Calculated properties

| Compound | Symmetry | Theory | Remark | Second-harmonic coefficient (d14) [pm/V] |
|---|---|---|---|---|
| Sr5Zr3F22 | P21212 | r²SCAN | signs depend on the cell's orientation | 0.00 |